First-principles data

Y$_2$PtAu [Amm2, no. 38] by BEEF-vdW -> cell volume per atom 23.5 Å³/atom
TiZrSb [I4/mmm, no. 139] by PET-OMat-S (machine-learned potential) -> cell volume per atom 21.3 Å³/atom